{"compound": "Hf2CO", "space_group": "No. 166", "method": "Meep, on r²SCAN", "wire-grid extinction ratio at 365 nm [dB]": 10.3, "wire-grid transmittance at 365 nm [%]": 58}
{"compound": "Fe5Ir3", "space_group": "No. 166", "method": "Meep, on r²SCAN", "wire-grid extinction ratio at 365 nm [dB]": 32.5, "wire-grid transmittance at 365 nm [%]": 68}
{"compound": "CuAu2O4", "space_group": "No. 14", "method": "Meep, on r²SCAN+U with the gap of HSE06", "wire-grid extinction ratio at 365 nm [dB]": 7.2, "wire-grid transmittance at 365 nm [%]": 85}
{"compound": "Y2Co3Ga9", "space_group": "Cmcm", "method": "Meep, on r²SCAN", "wire-grid extinction ratio at 365 nm [dB]": 37.6, "wire-grid transmittance at 365 nm [%]": 65}
{"compound": "CrMn4Cu2Al5Si6", "space_group": "No. 166", "method": "Meep, on r²SCAN", "wire-grid extinction ratio at 365 nm [dB]": 36.6, "wire-grid transmittance at 365 nm [%]": 64}
{"compound": "CaBeAlSiSb", "space_group": "No. 156", "method": "Meep, on r²SCAN", "wire-grid extinction ratio at 365 nm [dB]": 50.0, "wire-grid transmittance at 365 nm [%]": 59}
{"compound": "TiIrBi", "space_group": "No. 216", "method": "Meep, on r²SCAN with the gap of HSE06", "wire-grid extinction ratio at 365 nm [dB]": 33.1, "wire-grid transmittance at 365 nm [%]": 64}
{"compound": "TbFe2Ge2", "space_group": "I4/mmm", "method": "Meep, on r²SCAN", "wire-grid extinction ratio at 365 nm [dB]": 24.1, "wire-grid transmittance at 365 nm [%]": 66}